Simulation summary

crystal	space group	theory	V_zz(Ru) [×10²¹ V/m²]	(V_xx − V_yy)/V_zz at the Ru site	abs(C_Q) for Ru [MHz]	position of the highest-frequency peak in the ruthenium NQR spectrum [MHz]	V_zz(Ag) [×10²¹ V/m²]	(V_xx − V_yy)/V_zz at the Ag site
La4RuAg	F-43m, No. 216	r²SCAN	5.60	0.00	62.3	18.7	-4.00	0.00